Calculated properties

* HfZrMoRh in P4mm: GGA-PBEsol unit cell volume (Z = 1) 69.61 Å³
* Zr3Pd4Bi4 in Pm: r²SCAN unit cell volume 249.6 Å³, number of atoms in the cell 11